DFT results

Q: What does HSE06 hybrid DFT give for La3B2N3 (P2/m)?
A: The unit cell volume (Z = 1) is 124.1 Å³.

Q: What does r²SCAN+rVV10 give for monoclinic C2H5FeN2O3S (C2/c, no. 15)?
A: The unit cell volume is 1186 Å³, the number of atoms in the cell is 112 and the volume per atom is 10.59 Å³.